According to hybrid DFT (HSE06), a Ba<sub>2</sub>MgB<sub>2</sub>S<sub>6</sub>(100) slab (space group C2/m) (S termination above Ba, from the bulk band edges) has a surface ionization energy of 5.08 eV.

According to hybrid DFT (HSE06), a La<sub>11</sub>Mn<sub>3</sub>C<sub>18</sub>(11-20) slab (space group R-3) (a half layer of La termination above 3 C, from the bulk band edges) has a surface ionization energy of 2.44 eV.

According to r2SCAN+rVV10, a CdIn<sub>2</sub>PbAs<sub>4</sub>(103) slab (space group I-42m) has a surface ionization energy of 4.86 eV.

At the DFT (r2SCAN) level, a BiRuSbO<sub>6</sub>(10-10) slab (space group P-31c) (a half layer of Bi<sub>2</sub>O<sub>4</sub> termination above RuSb, from the bulk band edges) shows a surface ionization energy of 4.94 eV.

According to DFT (r2SCAN), a CaHOAt(010) slab (space group C2/m) (8.3 Å film) has a surface ionization energy of 5.83 eV.

According to DFT (r2SCAN), an AlCrTaO<sub>6</sub>(110) slab (space group P4<sub>2</sub>nm) (3 O termination above Al<sub>2</sub>Cr<sub>2</sub>Ta<sub>2</sub>O<sub>6</sub>, from the bulk band edges) has a surface ionization energy of 6.66 eV.

At the r2SCAN+D3(BJ) level, a sheet of ScOI (space group C2/m) (1 layer) shows a surface ionization energy of 6.02 eV.

At the hybrid DFT (HSE06) level, a (100) film of Na2Tl3Br5 (about 13 Å thick (on the ordered crystal's own axes), with In for the outermost Tl) shows an ionization potential of 6.31 eV.